LDA run on AuS2Cl [C2221] (remark: doubtful: it relaxed to a cell whose proportions differ from the given one's by over 8%) finished: unit cell volume (Z = 4) = 348.6 Å³